First-principles data

[r2SCAN+rVV10] monoclinic GeSiS3 (P21/c): Ge a-axis RMS displacement at 298 K = 0.143 Å, root mean square displacement (RMSD) of Ge along the crystallographic b axis at 298 K = 0.146 Å, rms vibrational amplitude of germanium in the c direction at 298 K = 0.131 Å, Si a-axis RMS displacement at 298 K = 0.110 Å, root mean square displacement (RMSD) of Si along the crystallographic b axis at 298 K = 0.121 Å, rms vibrational amplitude of silicon in the c direction at 298 K = 0.088 Å
[r2SCAN+rVV10] orthorhombic Sr2MnHfSe5 (Cmc21): Hf a-axis RMS displacement at 298 K = 0.096 Å, root mean square displacement (RMSD) of Hf along the crystallographic b axis at 298 K = 0.100 Å, rms vibrational amplitude of hafnium in the c direction at 298 K = 0.111 Å, Se a-axis RMS displacement at 298 K = 0.099 Å, root mean square displacement (RMSD) of Se along the crystallographic b axis at 298 K = 0.104 Å, rms vibrational amplitude of selenium in the c direction at 298 K = 0.111 Å
[r2SCAN] monoclinic Cu2CdSnSeS3 (Cm): Cu a-axis RMS displacement at 298 K = 0.133 Å, root mean square displacement (RMSD) of Cu along the crystallographic b axis at 298 K = 0.135 Å, rms vibrational amplitude of copper in the c direction at 298 K = 0.139 Å, Cd a-axis RMS displacement at 298 K = 0.124 Å, root mean square displacement (RMSD) of Cd along the crystallographic b axis at 298 K = 0.120 Å, rms vibrational amplitude of cadmium in the c direction at 298 K = 0.129 Å
[r2SCAN] tetragonal Li5Pt2H9 (I4/mcm): rms vibrational amplitude of lithium in the c direction at 298 K = 0.136 Å, root mean square atomic displacement (Li, ⊥ c, 298 K) = 0.189 Å, rms vibrational amplitude of platinum in the c direction at 298 K = 0.086 Å, root mean square atomic displacement (Pt, ⊥ c, 298 K) = 0.104 Å, rms vibrational amplitude of hydrogen in the c direction at 298 K = 0.176 Å, root mean square atomic displacement (H, ⊥ c, 298 K) = 0.193 Å
[r2SCAN+rVV10] triclinic PdSe6Br2 (P-1): Br a-axis RMS displacement at 298 K = 0.170 Å, root mean square displacement (RMSD) of Br along the crystallographic b axis at 298 K = 0.160 Å, rms vibrational amplitude of bromine in the c direction at 298 K = 0.146 Å
[r2SCAN] tetragonal ZnIn2GeN4 (I-42m): rms vibrational amplitude of nitrogen in the c direction at 298 K = 0.070 Å, root mean square atomic displacement (N, ⊥ c, 298 K) = 0.070 Å
[r2SCAN] orthorhombic Ba3MgSi2 (Ibam): Si a-axis RMS displacement at 298 K = 0.115 Å, root mean square displacement (RMSD) of Si along the crystallographic b axis at 298 K = 0.123 Å, rms vibrational amplitude of silicon in the c direction at 298 K = 0.122 Å
[r2SCAN] Ba2Mg2As2O (C2/m): Ba a-axis RMS displacement at 298 K = 0.096 Å, root mean square displacement (RMSD) of Ba along the crystallographic b axis at 298 K = 0.113 Å, rms vibrational amplitude of barium in the c direction at 298 K = 0.107 Å, Mg a-axis RMS displacement at 298 K = 0.082 Å, root mean square displacement (RMSD) of Mg along the crystallographic b axis at 298 K = 0.093 Å, rms vibrational amplitude of magnesium in the c direction at 298 K = 0.099 Å
[r2SCAN+U] olivine FePO4 (Pnma): O a-axis RMS displacement at 298 K = 0.081 Å, root mean square displacement (RMSD) of O along the crystallographic b axis at 298 K = 0.088 Å, rms vibrational amplitude of oxygen in the c direction at 298 K = 0.084 Å
[r2SCAN] Nb3Si2 (P4/mbm): rms vibrational amplitude of niobium in the c direction at 298 K = 0.058 Å, root mean square atomic displacement (Nb, ⊥ c, 298 K) = 0.060 Å, rms vibrational amplitude of silicon in the c direction at 298 K = 0.062 Å, root mean square atomic displacement (Si, ⊥ c, 298 K) = 0.059 Å
[r2SCAN] rhombohedral Fe3SnGe (R-3m): rms vibrational amplitude of iron in the c direction at 298 K = 0.083 Å, root mean square atomic displacement (Fe, ⊥ c, 298 K) = 0.076 Å, rms vibrational amplitude of tin in the c direction at 298 K = 0.070 Å, root mean square atomic displacement (Sn, ⊥ c, 298 K) = 0.086 Å, rms vibrational amplitude of germanium in the c direction at 298 K = 0.091 Å, root mean square atomic displacement (Ge, ⊥ c, 298 K) = 0.074 Å
[r2SCAN+rVV10] Ba2CuAsO (P21/m): Ba a-axis RMS displacement at 298 K = 0.097 Å, root mean square displacement (RMSD) of Ba along the crystallographic b axis at 298 K = 0.099 Å, rms vibrational amplitude of barium in the c direction at 298 K = 0.098 Å, Cu a-axis RMS displacement at 298 K = 0.101 Å, root mean square displacement (RMSD) of Cu along the crystallographic b axis at 298 K = 0.098 Å, rms vibrational amplitude of copper in the c direction at 298 K = 0.104 Å
[r2SCAN] Ca2(PO4)Cl (Pbcm): O a-axis RMS displacement at 298 K = 0.090 Å, root mean square displacement (RMSD) of O along the crystallographic b axis at 298 K = 0.088 Å, rms vibrational amplitude of oxygen in the c direction at 298 K = 0.096 Å, Cl a-axis RMS displacement at 298 K = 0.121 Å, root mean square displacement (RMSD) of Cl along the crystallographic b axis at 298 K = 0.144 Å, rms vibrational amplitude of chlorine in the c direction at 298 K = 0.090 Å
[r2SCAN+U] orthorhombic MnSe2O5 (Pbcn): O a-axis RMS displacement at 298 K = 0.123 Å, root mean square displacement (RMSD) of O along the crystallographic b axis at 298 K = 0.109 Å, rms vibrational amplitude of oxygen in the c direction at 298 K = 0.135 Å
[r2SCAN] hexagonal RbMg(CO3)F (P-62m): rms vibrational amplitude of rubidium in the c direction at 298 K = 0.113 Å, root mean square atomic displacement (Rb, ⊥ c, 298 K) = 0.123 Å, rms vibrational amplitude of magnesium in the c direction at 298 K = 0.086 Å, root mean square atomic displacement (Mg, ⊥ c, 298 K) = 0.085 Å, rms vibrational amplitude of carbon in the c direction at 298 K = 0.103 Å, root mean square atomic displacement (C, ⊥ c, 298 K) = 0.083 Å
[r2SCAN] orthorhombic LaOS (Cmce): S a-axis RMS displacement at 298 K = 0.097 Å, root mean square displacement (RMSD) of S along the crystallographic b axis at 298 K = 0.100 Å, rms vibrational amplitude of sulfur in the c direction at 298 K = 0.101 Å
[r2SCAN+U] orthorhombic NaFePO4 (Pnma): P a-axis RMS displacement at 298 K = 0.069 Å, root mean square displacement (RMSD) of P along the crystallographic b axis at 298 K = 0.071 Å, rms vibrational amplitude of phosphorus in the c direction at 298 K = 0.066 Å, O a-axis RMS displacement at 298 K = 0.092 Å, root mean square displacement (RMSD) of O along the crystallographic b axis at 298 K = 0.093 Å, rms vibrational amplitude of oxygen in the c direction at 298 K = 0.085 Å
[r2SCAN] monoclinic Sr3Pt2O6 (C2/c): O a-axis RMS displacement at 298 K = 0.082 Å, root mean square displacement (RMSD) of O along the crystallographic b axis at 298 K = 0.094 Å, rms vibrational amplitude of oxygen in the c direction at 298 K = 0.078 Å
[r2SCAN] MgSiF6 (R-3): rms vibrational amplitude of magnesium in the c direction at 298 K = 0.078 Å, root mean square atomic displacement (Mg, ⊥ c, 298 K) = 0.080 Å, rms vibrational amplitude of silicon in the c direction at 298 K = 0.070 Å, root mean square atomic displacement (Si, ⊥ c, 298 K) = 0.072 Å, rms vibrational amplitude of fluorine in the c direction at 298 K = 0.103 Å, root mean square atomic displacement (F, ⊥ c, 298 K) = 0.101 Å
[r2SCAN] tetragonal MgZnSi2As4 (I-4): rms vibrational amplitude of arsenic in the c direction at 298 K = 0.092 Å, root mean square atomic displacement (As, ⊥ c, 298 K) = 0.088 Å
[r2SCAN] monoclinic Sc4N2Se3 (C2/m): Se a-axis RMS displacement at 298 K = 0.081 Å, root mean square displacement (RMSD) of Se along the crystallographic b axis at 298 K = 0.073 Å, rms vibrational amplitude of selenium in the c direction at 298 K = 0.090 Å
[r2SCAN] orthorhombic CaTi2O5 (Pbam): Ca a-axis RMS displacement at 298 K = 0.093 Å, root mean square displacement (RMSD) of Ca along the crystallographic b axis at 298 K = 0.073 Å, rms vibrational amplitude of calcium in the c direction at 298 K = 0.085 Å, Ti a-axis RMS displacement at 298 K = 0.073 Å, root mean square displacement (RMSD) of Ti along the crystallographic b axis at 298 K = 0.065 Å, rms vibrational amplitude of titanium in the c direction at 298 K = 0.063 Å
[r2SCAN] stannite Cu2ZnGeS4: rms vibrational amplitude of copper in the c direction at 298 K = 0.116 Å, root mean square atomic displacement (Cu, ⊥ c, 298 K) = 0.118 Å, rms vibrational amplitude of zinc in the c direction at 298 K = 0.107 Å, root mean square atomic displacement (Zn, ⊥ c, 298 K) = 0.102 Å, rms vibrational amplitude of germanium in the c direction at 298 K = 0.082 Å, root mean square atomic displacement (Ge, ⊥ c, 298 K) = 0.083 Å
[r2SCAN+rVV10] trigonal BaMg2Sb2 (P-3m1): rms vibrational amplitude of barium in the c direction at 298 K = 0.104 Å, root mean square atomic displacement (Ba, ⊥ c, 298 K) = 0.104 Å, rms vibrational amplitude of magnesium in the c direction at 298 K = 0.108 Å, root mean square atomic displacement (Mg, ⊥ c, 298 K) = 0.112 Å, rms vibrational amplitude of antimony in the c direction at 298 K = 0.096 Å, root mean square atomic displacement (Sb, ⊥ c, 298 K) = 0.096 Å
[r2SCAN] rhombohedral Sc2CO (R-3m): rms vibrational amplitude of scandium in the c direction at 298 K = 0.057 Å, root mean square atomic displacement (Sc, ⊥ c, 298 K) = 0.060 Å, rms vibrational amplitude of carbon in the c direction at 298 K = 0.064 Å, root mean square atomic displacement (C, ⊥ c, 298 K) = 0.062 Å, rms vibrational amplitude of oxygen in the c direction at 298 K = 0.070 Å, root mean square atomic displacement (O, ⊥ c, 298 K) = 0.076 Å
[r2SCAN] orthorhombic La3AlO6 (Cmc21): La a-axis RMS displacement at 298 K = 0.073 Å, root mean square displacement (RMSD) of La along the crystallographic b axis at 298 K = 0.075 Å, rms vibrational amplitude of lanthanum in the c direction at 298 K = 0.071 Å, Al a-axis RMS displacement at 298 K = 0.077 Å, root mean square displacement (RMSD) of Al along the crystallographic b axis at 298 K = 0.071 Å, rms vibrational amplitude of aluminum in the c direction at 298 K = 0.063 Å
[r2SCAN+rVV10] orthorhombic Sr3TaAs3O (Pnma): Sr a-axis RMS displacement at 298 K = 0.100 Å, root mean square displacement (RMSD) of Sr along the crystallographic b axis at 298 K = 0.101 Å, rms vibrational amplitude of strontium in the c direction at 298 K = 0.106 Å, Ta a-axis RMS displacement at 298 K = 0.079 Å, root mean square displacement (RMSD) of Ta along the crystallographic b axis at 298 K = 0.082 Å, rms vibrational amplitude of tantalum in the c direction at 298 K = 0.083 Å
[r2SCAN] orthorhombic Ca5Sn2P6 (Pbam): P a-axis RMS displacement at 298 K = 0.097 Å, root mean square displacement (RMSD) of P along the crystallographic b axis at 298 K = 0.098 Å, rms vibrational amplitude of phosphorus in the c direction at 298 K = 0.093 Å
[r2SCAN+U] rhombohedral NiSn(BO3)2 (R-3): rms vibrational amplitude of nickel in the c direction at 298 K = 0.067 Å, root mean square atomic displacement (Ni, ⊥ c, 298 K) = 0.061 Å, rms vibrational amplitude of tin in the c direction at 298 K = 0.058 Å, root mean square atomic displacement (Sn, ⊥ c, 298 K) = 0.053 Å, rms vibrational amplitude of boron in the c direction at 298 K = 0.072 Å, root mean square atomic displacement (B, ⊥ c, 298 K) = 0.061 Å
[r2SCAN+U+rVV10] rhombohedral Rb4MnBr6 (R-3c): rms vibrational amplitude of rubidium in the c direction at 298 K = 0.161 Å, root mean square atomic displacement (Rb, ⊥ c, 298 K) = 0.173 Å, rms vibrational amplitude of manganese in the c direction at 298 K = 0.129 Å, root mean square atomic displacement (Mn, ⊥ c, 298 K) = 0.137 Å, rms vibrational amplitude of bromine in the c direction at 298 K = 0.148 Å, root mean square atomic displacement (Br, ⊥ c, 298 K) = 0.152 Å
[r2SCAN] Th(AsO4)F (C2/m): Th a-axis RMS displacement at 298 K = 0.076 Å, root mean square displacement (RMSD) of Th along the crystallographic b axis at 298 K = 0.072 Å, rms vibrational amplitude of thorium in the c direction at 298 K = 0.073 Å, As a-axis RMS displacement at 298 K = 0.076 Å, root mean square displacement (RMSD) of As along the crystallographic b axis at 298 K = 0.079 Å, rms vibrational amplitude of arsenic in the c direction at 298 K = 0.068 Å
[r2SCAN+rVV10] trigonal Zr(HPO3)2 (P-3): rms vibrational amplitude of zirconium in the c direction at 298 K = 0.140 Å, root mean square atomic displacement (Zr, ⊥ c, 298 K) = 0.070 Å, rms vibrational amplitude of hydrogen in the c direction at 298 K = 0.138 Å, root mean square atomic displacement (H, ⊥ c, 298 K) = 0.196 Å, rms vibrational amplitude of phosphorus in the c direction at 298 K = 0.114 Å, root mean square atomic displacement (P, ⊥ c, 298 K) = 0.083 Å